First-principles data

Calculations on Ru2Ag3LiO6 (space group C2/m) with r2SCAN meta-GGA yield a μ_0M_s of 0.32 T and a spin polarization at E_F of -100 %.
With r2SCAN meta-GGA, we obtain for U2ScLi3S6 (space group C2/m) a μ_0M_s of 0.29 T and a spin polarization at E_F of 100 %.
Calculations on CoRh2Al3 (space group P4/mmm) with r2SCAN meta-GGA yield a μ_0M_s of 0.073 T and a spin polarization at E_F of 42 %.
Calculations on Eu2CuS2O12H4 (space group P21/c) with r2SCAN meta-GGA yield a μ_0M_s of 0.65 T and a spin polarization at E_F of 100 %.
Calculations on CoCu3Rb2F12 (space group P-1) with r2SCAN+U yield a μ_0M_s of 0.089 T.
With r2SCAN+U, we obtain for MnV5(PO4)6 (space group P1) a μ_0M_s of 0.27 T.